Computed values

crystal; space group; case; theory; remark; surface energy [J/m²]
CuLuS₂(0001) surface; No. 194; -; r²SCAN; -; 0.2
C₁₈H₅BO₂NSClF₁₀(1 0 0) surface; No. 2; -; r2SCAN+rVV10; -; 0.1
C₄RhSc₃(0 1 0) surface; No. 12; Sc-terminated, with 2 C beneath; r²SCAN; -; 1.9
R-13(13-41) surface; No. 160; -; r2SCAN+rVV10; -; 0.1
Tl2CdGeTe4; I-42m; (110) surface; r2SCAN+rVV10; -; 0.3
Ag₃₅La(20-21) surface; No. 187; -; DFT-LDA; -; 1.2
PtZn₃(2 2 1) surface; No. 221; -; r²SCAN; -; 1.1
Ga₂Nd(10-10) surface; No. 191; terminated by a half layer of Nd, with Ga beneath; r²SCAN; -; 1.5
Mg4CdS5; I4/m; (001) surface; r²SCAN; -; 0.5
LiMg₂₄Ni₇O₃₂(1 0 0) surface; No. 123; -; r²SCAN; -; 1.1
Ag₅Cd₅Sr₂(1 3 0) surface; No. 65; -; r²SCAN; -; 0.8
NaRhS₂(11-20) surface; No. 164; film 3.6 angstroms in thickness; HSE; doubtful: it includes the strain energy of another functional's geometry; 1.0
neodymium metaphosphate(1 1 0) surface; No. 20; NdO-terminated, with 2 O beneath; r²SCAN; -; 0.6
As2SO6; P21212; (001) surface, ending in 2 O over As2S; r2SCAN+rVV10; -; 0.2
Ca3LaIn4; R-3m; (01-15) surface; r2SCAN+rVV10; perhaps lowered by a distortion; 0.9
Br₂OSr₂(0 1 0) surface; No. 72; -; r²SCAN; -; 0.3
Au₄F₅Li(1 0 0) surface; No. 79; -; r2SCAN+rVV10; perhaps lowered by a distortion; 0.5
AgInSe₄Si(1 0 0) surface; No. 82; -; r2SCAN+rVV10; -; 0.7
B₂LuRu₃(20-21) surface; No. 191; -; r²SCAN; -; 2.4
trisodium vanadate(11-20) surface; No. 186; -; r²SCAN; -; 0.4
O₈SiSn₃(2 3 3) surface; No. 71; -; r²SCAN; -; 1.4
AsBrSr₂(10-17) surface; No. 166; -; r2SCAN+rVV10; -; 0.5
NbW(0 1 0) surface; No. 65; film 9.1 angstroms in thickness; HSE; doubtful: it includes the strain energy of another functional's geometry; 2.9
N₂WZr(1 0 2) surface; No. 123; -; r²SCAN; -; 0.8
Al₇IrO₄₈Y₂₄(1 1 -1) surface; No. 1; -; r²SCAN; -; 1.1
CoSbV(1 0 0) surface; No. 216; -; r²SCAN; -; 1.4
yttrium disilicide(10-10) surface; No. 191; Si-terminated, with Y beneath; r²SCAN; -; 0.8
LiTe₄V₃(10-10) surface; No. 194; -; r2SCAN+rVV10; -; 0.7
Ba₃Ir₂O₉(11-20) surface; No. 167; -; r²SCAN; -; 0.6
Fe3Co2Pt; P-3m1; (10-10) surface, 14.0 Å film; EAM (force field); -; 2.3
Hf₈NNi₄(2 1 1) surface; No. 74; spin polarisation off; r²SCAN; -; 2.3
Hf₃P(1 3 0) surface; No. 82; -; r²SCAN; -; 2.1